{"compound": "InAu10Ba", "space_group": "Pmmm", "method": "DFT (r2SCAN)", "σ_abs/V for a small spherical nanoparticle in water at λ = 400–700 nm [μm²/μm³]": 24, "σ_abs/V for a small spherical nanoparticle in water at λ = 700–1350 nm [μm²/μm³]": 4.8}
{"compound": "Hg4OF6", "space_group": "P63mc", "method": "DFT (r2SCAN)", "valence-band separation E_v1 − E_v2 [eV]": 0.00}
{"compound": "NbLi6RbO6", "space_group": "R-3m", "method": "DFT (r2SCAN)", "nearest-neighbour bond length d(Li–O) [angstrom]": 1.94, "nearest-neighbour bond length d(Nb–O) [angstrom]": 2.02, "nearest-neighbour bond length d(Rb–Li) [angstrom]": 2.97}
{"compound": "In2Sn5", "space_group": "Immm", "system": "(100) surface, 5.0 Å film", "method": "GAM", "remark": "doubtful", "density of states N(E) averaged over approximately E_F ± 0.2 eV [states/eV per atom]": 0.630}
{"compound": "SrRbSb", "space_group": "Pnma", "method": "r²SCAN+rVV10", "E_hull [meV/atom]": 0.0, "cohesive energy per atom [eV per atom]": 2.84, "crystal density [g/cm3]": 3.95, "formation energy E_f calculated with spin–orbit coupling (SOC) [eV per atom]": -0.981}
{"compound": "AlPt5", "space_group": "C2/m", "method": "DFT (r2SCAN)", "volume per atom [Å³ per atom]": 15.0}
{"compound": "cubic ScF3", "method": "r²SCAN0", "static ε_r": 6.4}
{"compound": "C6H12MnO14P2", "space_group": "P-1", "method": "r²SCAN+U+rVV10", "bulk modulus B [GPa]": 24}